According to HSE, Mg2CdHgSSe3 [Amm2] has a crystal density of 4.883 g/cm^3, a nearest-neighbor distance averaged over all atoms of 2.548 Å, a lattice parameter along the a axis of 4.254 Å, a b-axis length of 8.492 Å, a unit-cell edge length c of 11.87 Å and an average bond length from Cd to its 4 closest atoms of 2.636 Å.
At the a learned potential level, a-Si0.86Al0.08Ti0.06O1.215N0.496 shows a density (d) of 2.592 g/cm^3, an atomic number density ρ0 of 76.156 atoms/nm³ and an average cation coordination of 4.043.
At the r²SCAN level, TmZnGa intermetallic [P63mc] shows a crystal density of 8.84 g/cm^3, a decomposition energy (negative if stable) of -66 meV/atom and a DOS at EF of 0.12 per eV per atom.
According to r2SCAN+rVV10, a-Sb20Te80 (remark: a learned potential made the glass) has a mass per unit volume of 5.850 g/cm^3, a modulus of elasticity of 19.750 GPa, a ⟨CN⟩ of 2.508 and a formation energy E_f of 0.059 eV per atom.
According to r²SCAN, BeZn5S3Te3 [P3m1] has a crystal density of 4.904 g/cm^3, a nearest-neighbor distance averaged over all atoms of 2.361 Å, a lattice parameter along the a axis of 4.012 Å, a unit-cell edge length c of 19.80 Å and a Be-site bond length averaged over the 4 nearest neighbours of 2.380 Å.
At the GGA-PBEsol level, the manganese cobalt silicide Mn2CoSi [I4/mmm] (remark: doubtful) shows a crystal density of 7.592 g/cm^3, a nearest-neighbor distance averaged over all atoms of 2.389 Å, a lattice parameter along the a axis of 3.922 Å, a unit-cell edge length c of 11.20 Å and a Co-site bond length averaged over the 8 nearest neighbours of 2.402 Å.
According to r²SCAN, CsCl-type CoBe has a crystal density of 6.62 g/cm^3, a decomposition energy (negative if stable) of 4 meV/atom, a cohesive energy of 4.44 eV per atom and a DOS at EF of 0.85 per eV per atom. Experimentally, it has a density of 6.307 g/cm³ (X-ray density).
According to r²SCAN, the iron gallium antimonide Fe10Ga3Sb4 [P63/m] has a crystal density of 7.95 g/cm^3, a decomposition energy (negative if stable) of 115 meV/atom, a cohesive energy of 3.82 eV per atom and a DOS at EF of 0.51 per eV per atom.
At the r2SCAN+rVV10 level, amorphous 56Ta2O5·30Nb2O5·14Bi2O3 (remark: a learned potential made the glass) shows a volumetric mass density of 6.69 g/cm^3.
According to r2SCAN+rVV10, amorphous 58.7In2O3·41.3SiO2 (remark: a learned potential made the glass) has a mass per unit volume of 5.830 g/cm^3, a modulus of elasticity of 98.599 GPa, an average cation CN of 5.286, a mean bond length of 2.054 Å and a formation energy E_f of -2.125 eV per atom.
According to r²SCAN, Hf4SiC2 [Cmcm] has a crystal density of 11.79 g/cm^3, a decomposition energy (negative if stable) of 66 meV/atom, a cohesive energy of 7.37 eV per atom and a DOS at EF of 0.33 per eV per atom.
At the r2SCAN+D4 level, Ta3O7F [Cmmm] shows a crystal density of 8.47 g/cm^3 and a decomposition energy (negative if stable) of -7 meV/atom.
At the r2SCAN+rVV10 level, amorphous 43.9In2O3·43.2ZnO·12.9SnO2 (remark: a learned potential made the glass) shows a mass per unit volume of 6.589 g/cm^3, a modulus of elasticity of 104.795 GPa, an average cation CN of 5.254, a mean bond length of 2.112 Å and a formation energy E_f of -1.713 eV per atom.
At the r²SCAN level, SiN2 [I-4m2] shows a crystal density of 3.26 g/cm^3 and a decomposition energy (negative if stable) of 811 meV/atom.
At the r2SCAN+D4 level, As10Se3 [R-3m] shows a crystal density of 5.55 g/cm^3, a decomposition energy (negative if stable) of 20 meV/atom and a DOS at EF of 0.10 per eV per atom.
According to r2SCAN+rVV10, a-Si₀.₆₆Al₀.₁₆La₀.₀₉Mg₀.₀₉OxNy (N/(N+O) = 0.26) (remark: a learned potential made the glass) has a mass per unit volume of 3.168 g/cm^3, a modulus of elasticity of 111.924 GPa, an average cation CN of 4.373, a mean bond length of 1.869 Å and a formation energy E_f of -2.538 eV per atom.